{"formula": "CrOBrCl3", "sg": "P1", "case": "cell parameters taken from MoOBrCl3", "xc": "PBEsol+DMFT", "γel [mJ/(mol K²)]": 52.764}
{"formula": "CuNb", "sg": "Cmcm", "xc": "DFT (r2SCAN)", "convex hull distance ΔE_hull [meV atom⁻¹]": 77, "atomization energy per atom [eV/atom]": 5.10, "N(EF) [per eV per atom]": 0.62, "γ_band [mJ/(mol K²)]": 2.92, "mass density [g cm⁻³]": 8.77}
{"formula": "Ga4Ru3CoLa2", "sg": "P-4m2", "xc": "DFT (r2SCAN)", "convex hull distance ΔE_hull [meV atom⁻¹]": 70, "atomization energy per atom [eV/atom]": 4.73, "N(EF) [per eV per atom]": 0.49, "γ_band [mJ/(mol K²)]": 11.5, "mass density [g cm⁻³]": 8.23}
{"formula": "Ni4Sr4Sb3AsN2", "sg": "P1", "xc": "PBEsol+DMFT", "γel [mJ/(mol K²)]": 23.84}